LiCoNiGe (space group F4̄3m) by LDA → volume of the conventional unit cell 167.7 Å³, number of atoms in the cell 16
LuNi₇O₈ (space group I4/mmm) by r2SCAN+U → volume of the conventional unit cell (Z = 2) 312.3 Å³
AuIn₂ (space group Fm3̄m) by PET-OMAD-S (machine-learned potential) → volume of the conventional unit cell 279.6 Å³, number of formula units Z 4
MgTlBi (space group Pnma) by r2SCAN+rVV10 → volume of the conventional unit cell 355.0 Å³, number of formula units Z 4
Nb₆PdGa (space group P3) by MACE-MPA-0 (machine-learned potential) → volume of the conventional unit cell 420.1 Å³, number of atoms in the cell 24, volume per atom 17.50 Å³
Cs₃Co₄O₁₂ (space group P6̄m2) by r²SCAN → volume of the conventional unit cell (Z = 1) 331.4 Å³
LiZn₃ (space group P6₃/mmc) by PET-OMat-S (machine-learned potential) → volume of the conventional unit cell 115.0 Å³, number of atoms in the cell 8, volume per atom 14.37 Å³
Ru₂Ga (space group P2₁/m) by PET-OMat-S (machine-learned potential) → volume of the conventional unit cell (6 atoms) 83.47 Å³